First-principles data

Calculations on cubic Cu4AgDy (F-43m, cubic) (in the UAgCu4 lattice) with DFT-HSE06 (remark: doubtful: the run may have ended in a false, metastable or unconverged electronic or spin state) yield a DOS within ~0.2 eV of EF of 0.678 states/eV per atom, a spin polarisation near the Fermi level of -24.70 % and a largest single-site spin moment (m_max) of 4.527 μB.
Calculations on monoclinic TaMnLaSrO6 (Pc, monoclinic) (temperature: 300 K) with r2SCAN+U yield a frequency below which phonons contribute 50% of κL of 48 cm^-1 and a frequency below which phonons contribute 90% of κL of 148 cm^-1.
With DFT-r2SCAN, we obtain for tetragonal Zn2Ni2Y (I4/mmm, tetragonal) a 4d-projected local density of states at the Fermi level per eV per yttrium atom of 0.77, a 3d-projected local density of states at the Fermi level per eV per nickel atom of 0.41 and a 3d-projected local density of states at the Fermi level per eV per zinc atom of 0.014.
Calculations on LaYAu2Ge2 (P3m1) with DFT-r2SCAN yield a volume of 22.4 A^3/atom.
Calculations on BaSc2O4 (Fd-3m) with DFT-PBEsol yield an elastic shear modulus of 32 GPa and a Young modulus of 89 GPa.
With PET-OMat-S+D3(BJ) (machine-learned potential), we obtain for In3GaP2Sb2 (Cm) a polycrystalline shear wave velocity of 2.224 km s⁻¹ and a Debye temperature ΘD from the average sound velocity of 241.6 K.
Calculations on CH8N3O3P (P21) with r2SCAN+rVV10 yield a hole effective mass along the a axis of 3.8 m_e.
Calculations on triclinic Cr4O3F9 (P1, triclinic) with r2SCAN+U yield a second-order elastic constant C45 of 5.3 GPa, a second-order elastic constant C46 of -3.5 GPa and a second-order elastic constant C56 of -33.8 GPa.